| Crystal | Space group | Theory | Density [g/cm^3] | E$_{coh}$ [eV/atom] | Total density of states (TDOS) at E$_F$ [per eV per atom] |
|---|---|---|---|---|---|
| Li$_2$PtP | F$\bar{4}$3m, No. 216 | DFT-r2SCAN | 8.03 | 3.78 | 0.295 |